Computed values

According to r2SCAN+U, Mg2HfVO6 (#1) has an elastic constant (C44) of 97.5 GPa, an elastic constant (C55) of 87.3 GPa, an elastic constant (C66) of 96.8 GPa, an elastic constant (C14) of 2.6 GPa, an elastic constant (C15) of -17.5 GPa and an elastic constant (C16) of 6.3 GPa.

According to DFT (r2SCAN), BaCaGa4O8 (#44) has an elastic constant (C11) of 147 GPa, an elastic constant (C12) of 52.0 GPa, an elastic constant (C13) of 55.1 GPa, an elastic constant (C22) of 181 GPa, an elastic constant (C23) of 65.5 GPa and an elastic constant (C33) of 157 GPa.

At the r2SCAN+rVV10 level, digallium pentatelluride (Ga2Te5) (#36) shows an elastic constant (C11) of 68.8 GPa, an elastic constant (C12) of 16.2 GPa, an elastic constant (C13) of 10.0 GPa, an elastic constant (C22) of 32.6 GPa, an elastic constant (C23) of 8.4 GPa and an elastic constant (C33) of 28.2 GPa.

At the DFT (r2SCAN) level, SrYNi2As2 (#164) shows an elastic constant (C11) of 186 GPa, an elastic constant (C12) of 86.6 GPa, an elastic constant (C13) of 45.9 GPa, an elastic constant (C33) of 131 GPa, an elastic constant (C44) of 43.7 GPa and an elastic constant (C14) of 0.8 GPa.

At the DFT (r2SCAN) level, Sc2InSe (#160) shows an elastic constant (C11) of 115 GPa, an elastic constant (C12) of 41.3 GPa, an elastic constant (C13) of 54.5 GPa, an elastic constant (C33) of 127 GPa, an elastic constant (C44) of 49.4 GPa and an elastic constant (C14) of -5.8 GPa.

According to DFT (r2SCAN), FeSi4P4 (#1) has an elastic constant (C45) of 12.0 GPa, an elastic constant (C46) of -9.5 GPa and an elastic constant (C56) of -0.3 GPa.

According to r2SCAN+rVV10, CuAsO4 (#12) has an elastic constant (C11) of 32.0 GPa, an elastic constant (C12) of 8.3 GPa, an elastic constant (C13) of -3.7 GPa, an elastic constant (C22) of 454 GPa, an elastic constant (C23) of 55.4 GPa and an elastic constant (C33) of 127 GPa.

At the DFT (r2SCAN) level, Au3SiP7 (#11) shows an elastic constant (C11) of 194 GPa, an elastic constant (C12) of 74.4 GPa, an elastic constant (C13) of 45.8 GPa, an elastic constant (C22) of 180 GPa, an elastic constant (C23) of 40.8 GPa and an elastic constant (C33) of 214 GPa.

At the r2SCAN+rVV10 level, C10H8ClN3O2Zn (#2) shows an elastic constant (C44) of 8.5 GPa, an elastic constant (C55) of 7.2 GPa, an elastic constant (C66) of 3.9 GPa, an elastic constant (C14) of 0.2 GPa, an elastic constant (C15) of 0.2 GPa and an elastic constant (C16) of -0.2 GPa.

According to DFT (r2SCAN), RuSe2 (Pnnm) has an elastic constant (C11) of 226 GPa, an elastic constant (C12) of 63.4 GPa, an elastic constant (C13) of 112 GPa, an elastic constant (C22) of 325 GPa, an elastic constant (C23) of 61.4 GPa and an elastic constant (C33) of 249 GPa.

At the DFT (r2SCAN) level, rhombohedral erbium oxyfluoride shows an elastic constant (C11) of 266 GPa, an elastic constant (C12) of 115 GPa, an elastic constant (C13) of 111 GPa, an elastic constant (C33) of 234 GPa, an elastic constant (C44) of 91.7 GPa and an elastic constant (C14) of 30.2 GPa.

According to DFT (r2SCAN), δ-tantalum nitride has an elastic constant (C11) of 778 GPa, an elastic constant (C12) of 142 GPa and an elastic constant (C44) of 50.5 GPa.

According to DFT (r2SCAN), Rh2GeAs (#26) has an elastic constant (C11) of 256 GPa, an elastic constant (C12) of 137 GPa, an elastic constant (C13) of 121 GPa, an elastic constant (C22) of 261 GPa, an elastic constant (C23) of 121 GPa and an elastic constant (C33) of 334 GPa.

According to r2SCAN+rVV10, K2TeSe3 (#14) has an elastic constant (C44) of 3.0 GPa, an elastic constant (C55) of 7.6 GPa, an elastic constant (C66) of 3.4 GPa, an elastic constant (C15) of 4.3 GPa, an elastic constant (C25) of -0.4 GPa and an elastic constant (C35) of -5.4 GPa.

At the DFT (r2SCAN) level, La6Ru2Ga (#12) shows an elastic constant (C11) of 44.1 GPa, an elastic constant (C12) of 42.9 GPa, an elastic constant (C13) of 18.6 GPa, an elastic constant (C22) of 56.6 GPa, an elastic constant (C23) of 26.6 GPa and an elastic constant (C33) of 71.1 GPa.

According to DFT (r2SCAN), La3RhO6 (#148) has an elastic constant (C11) of 225 GPa, an elastic constant (C12) of 115 GPa, an elastic constant (C13) of 93.4 GPa, an elastic constant (C33) of 134 GPa, an elastic constant (C44) of 41.3 GPa and an elastic constant (C14) of 2.9 GPa.

According to DFT (r2SCAN), LaSnGe2 (#123) has an elastic constant (C11) of 100 GPa, an elastic constant (C12) of 52.4 GPa, an elastic constant (C13) of 47.8 GPa, an elastic constant (C33) of 110 GPa, an elastic constant (C44) of 44.1 GPa and an elastic constant (C66) of 40.3 GPa.

At the DFT (r2SCAN) level, LaIrSbO6 (P312) shows an elastic constant (C11) of 253 GPa, an elastic constant (C12) of 141 GPa, an elastic constant (C13) of 105 GPa, an elastic constant (C33) of 164 GPa, an elastic constant (C44) of 57.8 GPa and an elastic constant (C15) of 18.7 GPa.

According to r2SCAN+rVV10, C10H13AgO2S2 (#2) has an elastic constant (C45) of -1.5 GPa, an elastic constant (C46) of 0.8 GPa and an elastic constant (C56) of 0.1 GPa.

At the r2SCAN+U level, CrPuO3 (#62) shows an elastic constant (C44) of 93.4 GPa, an elastic constant (C55) of 113 GPa and an elastic constant (C66) of 103 GPa.

According to r2SCAN+U, Ba3MnMo2O9 (C2) has an elastic constant (C46) of -4.9 GPa.

At the DFT (r2SCAN) level, LiNdP4N8 (#62) shows an elastic constant (C44) of 98.9 GPa, an elastic constant (C55) of 118 GPa and an elastic constant (C66) of 80.2 GPa.

According to DFT (r2SCAN), Zr4PS5 (#12) has an elastic constant (C44) of 58.1 GPa, an elastic constant (C55) of 30.1 GPa, an elastic constant (C66) of 45.4 GPa, an elastic constant (C15) of 4.2 GPa, an elastic constant (C25) of -12.2 GPa and an elastic constant (C35) of -13.6 GPa.

At the DFT (r2SCAN) level, CoRuP2 (#11) shows an elastic constant (C46) of -20.4 GPa.